DFT results

| compound | symmetry | method | formation energy from the elements [eV per atom] | observed |
|---|---|---|---|---|
| hexagonal silicon phosphide | #194 | r²SCAN | -0.18 | SiP (Cmc21): formation enthalpy -61.9 kJ/mol (298 K) |